Calculated properties

According to GGA-PBE, ReV₄W₃Zr₄ [C2/m, monoclinic] has a unit cell volume (Z = 2) of 419.5 Å³. According to r²SCAN, Mg2CdZn2S5 [Pm] has a unit cell volume of 437.4 Å³, a number of formula units Z of 2 and a volume per atom of 21.87 Å³. At the GGA-PBEsol level, Al₂O₇Si₂ [C2/c, monoclinic] shows a unit cell volume of 466.8 Å³ and a number of formula units Z of 4. At the r²SCAN level, barium orthosilicate [Pnma, orthorhombic] shows a cell volume V (28 atoms) of 523.9 Å³. According to PET-MAD-S 1.6 (machine-learned potential), Ta2NbWO8 [P-1] has a conventional cell volume (12 atoms) of 138.9 Å³. At the optPBE-vdW level, AuMgPtSc [F-43m, cubic] shows a unit-cell volume of 287.6 Å³, a number of formula units Z of 4 and a volume per atom of 17.98 Å³. According to GGA-PBE, rock-salt yttrium arsenide [Fm-3m, cubic] has a cell volume of 197.7 Å³ and a number of atoms in the cell of 8. At the GGA-PBEsol level, C₄CrMo₂N₂Nb₃ [C2/m, monoclinic] (remark: not the ground state; doubtful) shows a cell volume V of 248.3 Å³, a number of atoms in the cell of 24 and a volume per atom of 10.34 Å³. At the GGA-PBEsol level, ZrTiSi [P4/nmm] shows a unit-cell volume of 102.9 Å³, a number of atoms in the cell of 6 and a volume per atom of 17.14 Å³. According to r2SCAN+D3(BJ), hexagonal La2O3 [P-3m1] has a unit cell volume of 81.29 Å³, a number of formula units Z of 1 and a volume per atom of 16.26 Å³. At the HSE06 level, Y7TiGeW7O32 [P1] shows a volume of the conventional unit cell (48 atoms) of 594.2 Å³. At the PET-MAD-S 1.6 (machine-learned potential) level, AsSeTi [C2/m, monoclinic] shows a cell volume of 218.5 Å³ and a number of formula units Z of 4. According to GGA-PBE, SbF3 [Fm-3m] has a unit cell volume of 184.1 Å³, a number of formula units Z of 4 and a volume per atom of 11.50 Å³. According to B3LYP, Cd₃HgS₃Se [R3m, rhombohedral] has a volume of the conventional unit cell (hexagonal axes) of 665.5 Å³ and a number of formula units Z of 3. According to r2SCAN+rVV10, bismuth selenide [Cm, monoclinic] has a unit cell volume of 305.9 Å³ and a number of atoms in the cell of 10. According to r²SCAN, CoRhGe2 [P21] has a cell volume V (Z = 2) of 108.0 Å³.